* RbPu(SO4)2 (P2/c): r2SCAN+U size of the S NMR quadrupolar coupling C_Q 5.00 MHz, frequency of the uppermost S NQR line 2.80 MHz
* Lu3Pd2Ga9 (Immm): r2SCAN+rVV10 density 9.45 g/cm3, decomposition energy ΔE_d (compound minus competing phases) -3 meV/atom, E_coh 4.23 eV/atom, density of states at the Fermi level 0.16 per eV per atom
* Ca2IrZn2 (C2/m): r²SCAN second-order elastic constant C44 27.6 GPa, second-order elastic constant C55 19.1 GPa, second-order elastic constant C66 23.6 GPa, second-order elastic constant C15 -5.3 GPa, second-order elastic constant C25 5.6 GPa, second-order elastic constant C35 -5.6 GPa
* monoclinic HfO2 (P21/c), Lu on Hf's site next to interstitial Li: PBE0 (+1/0) charge transition level above the VBM 0.64 eV
* Zr3FeIr2ZnAl2 (Amm2): r²SCAN Fe–Al nearest-neighbor distance 2.52 Å, Fe–Zn nearest-neighbor distance 2.60 Å, Ir–Al nearest-neighbor distance 2.70 Å, Zr–Ir nearest-neighbor distance 2.77 Å
* melt-quenched amorphous Nb-doped ZrO2 (23 cation % Nb): r2SCAN with HSE06's shift (remark: a learned potential made the glass) calculated E_g (Tauc) 4.553 eV, index of refraction at 633 nm 2.204
* LiVTe2 (P-6m2): LAK density of electronic states g(E) within roughly 0.4 eV on either side of the Fermi level 0.557 states/eV per atom
* TiV3 (P4/nmm), (100) surface, 6.0 Å film: DFT-LDA (remark: doubtful: it includes the strain energy of another functional's geometry) surface formation energy 2.7 J/m^2
* RaPoI (Immm): r2SCAN shifted to the HSE06 gap + spin-orbit coupling calculated optical absorption onset relative to E_g 0.90 eV, photon energy at which the direct absorption coefficient reaches 10 μm⁻¹ 1.72 eV, ideal solar cell efficiency for a 0.5 μm thick absorber with direct absorption only 9.3 %
* BaTe3 (barium tritelluride) (Pmma): r2SCAN+rVV10 density 5.89 g/cm3
* GaN (gallium(III) nitride), Ca_Ga–P_N complex: HSE (remark: Ca_Ga–P_N can rearrange into a lower defect) total magnetization for charge state q = +1 0 Bohr magnetons, total magnetization for charge state q = 0 1 Bohr magnetons, total magnetization for charge state q = -1 0 Bohr magnetons
* filled skutterudite LaFe4Sb12: vdW-DF3-opt2 G_iso 58.7 GPa, orientation-averaged Young's modulus 145 GPa, isotropic Poisson ratio ν 0.235, c11 199 GPa, c12 37.3 GPa, c13 37.3 GPa; vs expt.: shear modulus 57 GPa (skutterudite, 298 K, 99% dense), Young's modulus 141 GPa (skutterudite, 298 K, 99% dense), Poisson's ratio 0.23 (skutterudite, 298 K, 99% dense)
* CeCoCd (Cmcm): r²SCAN enthalpy of formation -0.2 eV/atom
* La2Rh4AuGe3 (P-4m2): r²SCAN enthalpy of formation -0.8 eV/atom
* BaPt2Zn3 (P6/mmm): GGA-PBEsol ρλ figure of merit for basal-plane transport 20.62 10⁻¹⁶ Ω m², bulk resistivity × MFP, c direction 8.425 10⁻¹⁶ Ω m², ν_H 0.336, v_L (polycrystal) 3.731 km/s, speed of sound (shear waves, polycrystal) 1.855 km/s, Debye temperature from elastic constants 232.2 K
* AlGa2P2Sb (Cm): r²SCAN calculated E_gap 1.1 eV
* Ba4SrHf5O15 (R-3m): HSE high-frequency dielectric constant ε_∞ 4.06, refr. index 2.02, optical anisotropy Δn 0.005, reflectance R (hν < E_g) 0.113, electronic polarizability α_e 43.6 Å³ per formula unit
* CuMg3O4 (Pm-3m): r²SCAN absolute Raman efficiency of the dominant peak 0 ×10⁻⁹ per cm per sr, Raman scattering efficiency integrated over the whole spectrum 0 ×10⁻⁹ per cm per sr
* BaMnC (P4/nmm): r2SCAN+rVV10 shear modulus μ 20.7 GPa, tensile modulus 55.5 GPa, Poisson's coefficient ν 0.34, density 5.55 g/cm3, bulk modulus 52.9 GPa, universal anisotropy index A^U 35
* ZnInAlO4 (Cmcm), V_Zn: r2SCAN with HSE06 band edges (-1/-2) charge transition level above the VBM 1.93 eV, (-1/-2) charge transition level below the CBM 1.40 eV
* Ir2In3, (0001)-oriented slab, thickness ≈ 11 Å: GGA-PBEsol density of electronic states g(E) within roughly 0.2 eV on either side of the Fermi level 0.557 states/eV per atom
* ErCu4Al8 (I4/mmm): r²SCAN real part of the relative permittivity at 633 nm -3.7, ε″(633 nm) 34
* cubic double perovskite strontium aluminum tantalate, +2% [110] uniaxial strain: r²SCAN onset energy of strong light absorption (abs. coeff. 10/μm) 4.841 eV, R(589 nm) 12.64 %, index of refraction at 589 nm 2.103, optical extinction coefficient at a wavelength of 589 nm 0.000, index of refraction at 193 nm 1.636
* BaHf(BO3)2 (R-3c), V_B: HSE (remark: further charges may be stable) (+2/+1) charge transition level above the VBM 1.13 eV, (+2/+1) charge transition level below the CBM 5.47 eV, (+1/-1) charge transition level above the VBM 2.28 eV, (+1/-1) charge transition level below the CBM 4.31 eV, (-1/-3) charge transition level above the VBM 2.82 eV, (-1/-3) charge transition level below the CBM 3.77 eV
* Ta3C2 (P-3m1), (0001) surface: r²SCAN electron work function 4.9 eV
* GdBiCu2O2S2 (P4mm): r²SCAN per-atom electron population of the occupied S(3p) states 4.9, occupied S 3p band centre relative to the VBM -3.76 eV
* Pb4TiO6 (Cc): r2SCAN+rVV10 net magnetic moment μ 0.0 Bohr magnetons per atom
* chalcopyrite MgSnSb2, electron transport: HSE06 + spin-orbit coupling Seebeck coefficient α for a doping density of 1e+18/cm³ at 300 K -211 μV K⁻¹, Seebeck coefficient α for a doping density of 1e+19/cm³ at 300 K -135 μV K⁻¹, Seebeck coefficient α for a doping density of 1e+20/cm³ at 300 K -95 μV K⁻¹, Seebeck coefficient α for a doping density of 1e+21/cm³ at 300 K -40 μV K⁻¹
* Ag(NH3)CN (Pbcm): r2SCAN+rVV10 electron DOS effective mass 1.4 m_e, conduction-band effective DOS at 300 K 4.2e+19 per cm³, energy separation between the two lowest conduction bands 0.00 eV, m_h* 0.77 m_e, valence band DOS mass 1.4 m_e, valence-band effective DOS at 300 K 4.2e+19 per cm³
* LiEuPd2As2 (P-3m1): r2SCAN+U average spin moment per Eu atom including induced moments 7.07 Bohr magnetons
* Li4P4O8N4H4·4H2O (P-1), p-type conduction: HSE06 + spin-orbit coupling (remark: The holes are so heavy that they may hop rather than move in bands, which the calculation assumes) (PF/τ)_max (300 K) 1.2 ×10¹⁰ W/(m K² s), (PF/τ)_max (600 K) 0.70 ×10¹⁰ W/(m K² s), (PF/τ)_max (900 K) 0.48 ×10¹⁰ W/(m K² s)
* KH4C2PO6 (P21), p-type conduction: r2SCAN + spin-orbit coupling (remark: The holes are so heavy that they may hop rather than move in bands, which the calculation assumes) (PF/τ)_max (300 K) 4.2 ×10¹⁰ W/(m K² s), (PF/τ)_max (600 K) 3.5 ×10¹⁰ W/(m K² s), (PF/τ)_max (900 K) 3.0 ×10¹⁰ W/(m K² s)